With HSE06, we obtain for PtNi3Ge2 (space group P4mm) a volume of the conventional unit cell (6 atoms) of 76.96 Å³.
With r²SCAN+rVV10, we obtain for ε-indium sulfide a volume of the conventional unit cell (hexagonal axes, 30 atoms) of 661.6 Å³.
Calculations on Sn$_{2}$GeSi$_{3}$N$_{8}$ (space group Pm, no. 6) with PBE yield a volume of the conventional unit cell of 179.4 Å³, a number of formula units Z of 1 and a volume per atom of 12.81 Å³.
With r²SCAN+rVV10, we obtain for LaMgSi2 (space group I41/amd) a volume of the conventional unit cell of 687.4 Å³, a number of formula units Z of 8 and a volume per atom of 21.48 Å³.
With r2SCAN, we obtain for Ca3CdPb2 (space group P-3m1) a volume of the conventional unit cell (Z = 2) of 348.1 Å³ and a volume per atom of 29.01 Å³.
Calculations on CdZn$_{3}$S$_{2}$Se$_{2}$ (space group Pm, no. 6) with PBEsol yield a volume of the conventional unit cell of 176.6 Å³ and a number of atoms in the cell of 8.
With PBEsol, we obtain for LiTiFePt (space group F-43m) a volume of the conventional unit cell of 206.1 Å³, a number of formula units Z of 4 and a volume per atom of 12.88 Å³.
With r2SCAN, we obtain for Sc5Ni4Si6 (space group Immm) a volume of the conventional unit cell (30 atoms) of 456.6 Å³.
With r2SCAN, we obtain for Pb$_{2}$SSe (space group R$\bar{3}$m, no. 166) a volume of the conventional unit cell (hexagonal axes) of 336.5 Å³, a number of formula units Z of 3 and a volume per atom of 28.04 Å³.
Calculations on strontium copper oxychloride (space group I4/mmm, no. 139) with LDA yield a volume of the conventional unit cell of 231.6 Å³ and a number of atoms in the cell of 14.
Calculations on AgCuO2 (space group C2/m) with r2SCAN yield a volume of the conventional unit cell (Z = 2) of 96.08 Å³.
Calculations on NaRuO$_{3}$ (space group C2/m, no. 12) with PBEsol yield a volume of the conventional unit cell of 236.6 Å³ and a number of formula units Z of 4.
Calculations on Y$_{4}$Ge$_{3}$ (space group I$\bar{4}$3d, no. 220) with PBEsol yield a volume of the conventional unit cell (Z = 4) of 667.5 Å³.
With r2SCAN, we obtain for Rb$_{2}$PdOSe (space group Imm2, no. 44) a volume of the conventional unit cell (10 atoms) of 240.5 Å³.
Calculations on ordered Sn$_{0.5}$Ge$_{0.5}$O$_{2}$ (space group Cmmm, no. 65) with rigid-ion Morse (force field) yield a volume of the conventional unit cell (12 atoms) of 127.6 Å³.
With MACE-MPA-0 (machine-learned potential), we obtain for L12 Pd3Sn (space group Pm-3m) a volume of the conventional unit cell (Z = 1) of 66.80 Å³.